Simulation summary

B2AsSb (No. 160)
functional: SG4
θ_D from the mean sound velocity: 544.6 K

Ag2GeS2Te (Cmc21), +3% shear strain between [010] and [001]
functional: HLE16
theoretical energy gap: 1.33 eV

Sn2ZnPt2NiLa3 (No. 38)
functional: DFT-r2SCAN
incompressibility: 90 GPa

ordered Hf0.5Zr0.5O2 (No. 7), nearest-neighbor Y_Zr–Y_Hf pair, ordered arrangement of the alloy atoms
functional: DFT-HSE06
transition level ε(2−/0) measured from the VBM: 0.92 eV
transition level ε(2−/0) measured down from the CBM: 4.67 eV

Pd2ZrMg (No. 65)
functional: DFT-r2SCAN
electronic density of states near the Fermi level (within about 0.2 eV): 0.619 states/eV per atom

PuBr4 (No. 15)
functional: r2SCAN+rVV10
minimum plutonium–bromine bond distance d_min: 2.64 Å

Ti2N2O (No. 139)
functional: DFT-HSE06
E_form: -2.11 eV/atom

CsSbH2Cl8 (No. 2)
functional: r2SCAN+rVV10
ΔE_hull: 10 meV atom⁻¹
cohesive energy: 2.69 eV/atom
crystal density: 2.93 g cm⁻³
formation energy with SOC: -1.128 eV/atom

CrOSe (No. 12), at 600 kelvin
functional: DFT-r2SCAN
κ_L,a: 7.3 W/(m·K)
lattice thermal conductivity along the b axis: 9.1 W/(m·K)
lattice thermal conductivity along the c axis: 10 W/(m·K)

Au(001) on ZrO2(100) (polar orthorhombic hafnia structure)
functional: r2SCAN+rVV10 with HSE06 band edges
n-type barrier height: 1.88 eV
observed: Au on ZrO2: Schottky barrier for electrons = 3.5 eV (ALD film on (100) Si, internal photoemission)

WMg3N4 (No. 31), point defect N_i
functional: r2SCAN with HSE06 band edges
remark: further charges may be stable
transition level ε(1−/0) measured from the VBM: 2.88 eV
transition level ε(1−/0) measured down from the CBM: 1.94 eV
transition level ε(3−/1−) measured from the VBM: 4.07 eV
transition level ε(3−/1−) measured down from the CBM: 0.75 eV

Ag2ThBa2Se5 (100) (No. 12), 12.7 Å thick film
functional: DFT-HSE06
theoretical energy gap: 2.01 eV

UK2Cl6 (No. 2)
functional: r2SCAN+U
m_h* (3° from a): 25 mₑ

HgCdTe2 (P3m1), Cd vacancy, in the growth that favours it most
functional: r2SCAN+rVV10 with HSE06 band edges
remark: further charges may be stable
midgap formation energy: 1.20 eV

BaH2 (100) (Pnma) with a Ta3S2 (010) (Aem2) overlayer
functional: r2SCAN+rVV10
remark: this method failed a lab check: work of separation
ideal work of separation: 0.88 J/m²

W3Ti2Zr2N7 (No. 160)
functional: DFT-r2SCAN
E_form: -1.02 eV/atom

NpTl2CsCl6 (No. 14)
functional: r2SCAN+U
n(Np 5f) per atom summed over filled states: 4.2
Np 5f-band center vs. VBM (occupied states): -0.25 eV
n(Cl 3p) per atom summed over filled states: 5.5
Cl 3p-band center vs. VBM (occupied states): -3.09 eV

Ti2LaKO6 (No. 12)
functional: DFT-PBEsol
hole eff. mass (directional harmonic avg.): 1.417 mₑ

TaHfSb (No. 139)
functional: DFT-r2SCAN
n(Sb 5p) per atom summed over filled states: 3.6
Sb 5p-band center vs. E_F (occupied states): -4.40 eV

pyrophyllite dehydroxylate (Al2Si4O11), +1.5% strain applied along the [010] axis
functional: HSE06+D3(BJ)
theoretical smallest direct gap: 6.162 eV
E_strained − E_unstrained: 1.492 meV atom⁻¹
uniaxial tensile stress (negative in compression): 2.530 GPa

AgPt(PO4)2 (P-1)
functional: DFT-r2SCAN
incompressibility: 32 GPa

Cu4Pd3Ni2 (No. 12)
functional: DFT-r2SCAN
Ni 3d contribution to N(E_F) in states per eV per Ni atom: 1.14
Pd 4d contribution to N(E_F) in states per eV per Pd atom: 0.39
Cu 3d contribution to N(E_F) in states per eV per Cu atom: 0.18

Ca2NaRb3F9 (No. 164)
functional: DFT-r2SCAN
Drude plasma energy ħΩ_p: 0.78 eV
√⟨v_F²⟩: 0.66 ×10⁵ m/s
bulk resistivity × electron mean free path: 56.9 ×10⁻¹⁶ Ω m²
minimum plasma energy ħω_p: 0.49 eV
largest intraband plasma frequency: 0.89 eV
ρλ product along the best axis: 44.9 ×10⁻¹⁶ Ω m²

ZnK3H5 (No. 140), conduction electrons
functional: HSE06+SOC
(PF/τ)_max (300 K): 12 ×10¹⁰ W/(m K² s)
(PF/τ)_max (600 K): 33 ×10¹⁰ W/(m K² s)
(PF/τ)_max (900 K): 58 ×10¹⁰ W/(m K² s)

MnMgCl6 (No. 5)
functional: r2SCAN+U+rVV10
net spin moment: 0.38 μB/atom

Au5Ba6Ge (No. 65)
functional: DFT-r2SCAN
Drude plasma energy ħΩ_p: 2.54 eV
√⟨v_F²⟩: 3.15 ×10⁵ m/s
bulk resistivity × electron mean free path: 26.1 ×10⁻¹⁶ Ω m²
minimum plasma energy ħω_p: 2.13 eV
largest intraband plasma frequency: 2.79 eV
ρλ product along the best axis: 21.8 ×10⁻¹⁶ Ω m²

AlEu3Na3P4 (No. 186)
functional: DFT-r2SCAN
spin polarisation of the current: 100 %

Nb4N5 (No. 87), biaxial ε_∥ = -1.6%, (001) plane
functional: DFT-r2SCAN
remark: without LO-TO splitting
top zone-centre optical mode: 692 cm⁻¹

Al2AgIr2NiTi2 (No. 115)
functional: DFT-r2SCAN
elastic stiffness constant C11: 309 GPa
elastic stiffness constant C12: 99.9 GPa
elastic stiffness constant C13: 177 GPa
elastic stiffness constant C33: 233 GPa
elastic stiffness constant C44: 112 GPa
elastic stiffness constant C66: 35.3 GPa

NiCu2Te4 (No. 74)
functional: DFT-HSE06
theoretical energy gap: 0.00 eV

LiHF2 (No. 166)
functional: DFT-r2SCAN
Pugh's ductility index (B/G): 3.01
v_l: 5.90 km s⁻¹
transverse acoustic velocity: 2.83 km s⁻¹
Debye-averaged speed of sound: 3.18 km s⁻¹
Θ_D: 468 K
minimum lattice thermal conductivity: 1.6 W/(m·K)

FeIBr5 (No. 15)
functional: r2SCAN+U+rVV10
g(E_F): 0.23 per eV per atom